Calculated properties

Ti3Mn2Si3 (P63/mcm) was studied in r²SCAN, where its largest atom-resolved magnetic moment equals 2.22 Bohr magnetons, its saturation magnetic polarisation Js equals 0.36 T, its Fermi-level spin polarization magnitude equals 13 % and its min(E_non-FM) − EFM equals 7 meV per magnetic atom.
Within r²SCAN, Fe2Rh2H (Cmce) is found to have a largest atom-resolved magnetic moment of 3.17 Bohr magnetons, a saturation magnetic polarisation Js of 1.67 T, a Fermi-level spin polarization magnitude of 58 % and a min(E_non-FM) − EFM of 18 meV per magnetic atom.